Calculated properties

Task: estimate the HSE06 result for Co2Ta9S6 (space group P-62m).
Answer: theoretical bandgap energy 0.00 eV